| Crystal | Symmetry | Theory | Result |
|---|---|---|---|
| Ga2Sc | Cmcm, #63 | DFT-PBEsol | cell volume (Z = 4) 214.3 Å³; volume per atom 17.86 Å³ |
| InAg | R-3m, #166 | PET-MAD-S 1.6 (machine-learned potential) | cell volume (hexagonal axes, 6 atoms) 123.4 Å³ |
| RhNiK2O6 | C2/c, #15 | r2SCAN+U | cell volume (40 atoms) 571.6 Å³; volume per atom 14.29 Å³ |
| Ag6SrSi2 | P4/mmm, #123 | SCAN+rVV10 | cell volume (Z = 1) 166.2 Å³ |
| Mg4AsPN6 | Cm, #8 | DFT (r2SCAN) | cell volume (24 atoms) 272.3 Å³ |
| Al5Ga4Cs3 | I-4m2, #119 | DFT (r2SCAN) | cell volume (Z = 2) 644.4 Å³ |
| TiTaRe2 | P4/mmm | DFT (r2SCAN) | cell volume 62.44 Å³; number of atoms in the cell 4; volume per atom 15.61 Å³ |
| BeZnGe2As4 | I-4 | hybrid DFT (HSE06) | cell volume 339.3 Å³; number of atoms in the cell 16 |